DFT results

1. ScTeBr (space group Pmmn, No. 59): r2SCAN+rVV10 band center ε_4p − E_VBM of occupied Br states -3.67 eV